First-principles data

- Cu₂ZnSnTeSe₃ (space group Cm): r²SCAN+rVV10 incompressibility 64 GPa
- CuScSnTe₃ (space group P2₁/m): r²SCAN+rVV10 energy above the convex hull 50 meV atom⁻¹, cohesive energy of the solid 3.88 eV/atom, mass density 6.21 g/cm³, heat of formation with spin-orbit effects included -0.652 eV/atom